[r²SCAN] orthorhombic Zr4In (space group No. 74): mean Bader basin volume (Zr) = 21.2 Å³, mean Bader basin volume (In) = 27.6 Å³
[r²SCAN] Ag2InF6 (space group P42/mnm): mean Bader basin volume (Ag) = 17.4 Å³, mean Bader basin volume (In) = 11.5 Å³, mean Bader basin volume (F) = 15.0 Å³